TaVWMo3 (space group P21/m) was studied in r2SCAN, where its unscreened free-carrier plasma energy ħω_p equals 6.54 eV, its lowest bare plasma energy over all polarisations equals 6.24 eV, its lowest plasmon frequency equals 15.47 eV, its negative of the ratio of the real to the imaginary part of the permittivity at 633 nm equals 0.06, its solar absorptance α_s (opaque) equals 34 % and its luminous transmittance T_lum for a 10 nm thin film equals 16 %. ThCr2B6 (space group Immm) was studied in r2SCAN + spin-orbit coupling (remark: The undoped crystal's own electrons and holes change the coefficient by 10 μV/K or more up to 10²¹ per cm³ at 300 K, up to 10²¹ at 600 K and up to 10²¹ at 900 K, and the second set's often at heavier doping and lower temperature too. Those values hang on the overlap, and on giving electrons and holes the same relaxation time. r2SCAN can close a real gap), where its intrinsic a-axis thermopower at 300 K equals 21 μV/K, its intrinsic a-axis thermopower at 600 K equals 26 μV/K, its intrinsic a-axis thermopower at 900 K equals 26 μV/K, its intrinsic Seebeck coefficient along the b axis at 300 K equals 16 μV/K, its intrinsic Seebeck coefficient along the b axis at 600 K equals 28 μV/K and its intrinsic Seebeck coefficient along the b axis at 900 K equals 35 μV/K. Within PET-MAD-S 1.6 (machine-learned potential), In3GaP2As2 (space group Amm2) is found to have a lowest zone-centre optic mode frequency (negative when imaginary) of 47.37 cm-1. clinopyroxene CaMgGe2O6 was studied in r2SCAN, where its position of the strongest infrared absorption band equals 755 cm-1, its intensity of the strongest infrared line equals 981 km/mol, its total integrated IR intensity equals 5968 km/mol and its maximum polar-mode LO frequency ω_LO equals 912 cm-1. Within r2SCAN+rVV10, a random alloy of Zn0.114Hg0.886Se (space group F-43m) is found to have a mean Hg–Se NN distance of 2.66 Å and a mean Zn–Se NN distance of 2.46 Å. Within r2SCAN, Y2NiSn2 (space group C2/m) is found to have an average QTAIM charge of Y of 1.58 e, an average QTAIM charge of Ni of -0.89 e and an average QTAIM charge of Sn of -1.14 e. ordered Ga0.5Al0.5As0.5P0.5 (space group R3m) (temperature: 600 K) was studied in r2SCAN, where its phonon thermal conductivity (κ_ph) equals 22 W/mK, its lattice thermal conductivity κ_l in the absence of isotopic disorder equals 22 W/mK, its phonon thermal conductivity for a grain size of 100 nm equals 10 W/mK, its lattice contribution to the thermal diffusivity equals 12 mm²/s, its volumetric heat capacity at constant volume equals 1.85 MJ/(m³ K) and its anharmonic linewidth/frequency (heat-capacity-weighted, %) equals 1.2. Within r2SCAN+rVV10, amorphous germanium-tellurium-selenium (21 at.% Ge, 51 at.% Te and 28 at.% Se) (remark: a learned potential made the glass) is found to have a Born effective charge averaged over Ge atoms of 2.38 e, a Born effective charge averaged over Se atoms of -1.59 e and a Born effective charge averaged over Te atoms of -0.10 e. Tb2Te4O11 (space group C2/c) (temperature: 600 K) was studied in r2SCAN, where its cubic force at classical thermal amplitudes (% of harmonic) equals 22, its Γ_4ph as a percentage of Γ_total for heat-carrying phonons equals 16 and its percentage contribution of tunneling to thermal conductivity equals 38. The (100) surface of Y5Sb4S (space group I4/m) (ending in half a plane of YS over YSb) was studied in r2SCAN+rVV10, where its average surface stress (f_xx + f_yy)/2 (positive in tension) equals 0.6 N/m. Within r2SCAN, the 155Gd Mössbauer spectrum of half-Heusler GdAuPb is found to have a gadolinium isomer shift δ_IS (rel. to source in SmPd3 matrix) of 0.46 mm/s, a Gd quadrupole coupling constant of -0.04 mm/s, a V_zz at the Gd nucleus of -0.093 ×10²¹ V/m² and a Gd quadrupolar asymmetry parameter η_Q of 0.00. HfNb2Ga4 (space group I4/mmm) was studied in r2SCAN, where its unscreened free-carrier plasma energy ħω_p equals 2.73 eV, its lowest plasmon frequency equals 16.93 eV, its solar absorptance α_s (opaque) equals 45 %, its luminous transmittance T_lum for a 10 nm thin film equals 26 %, its width of the photon-energy range with hyperbolic dispersion equals 0.00 eV and its mean ε2 over 800–2500 nm (interband only, no Drude term) equals 40.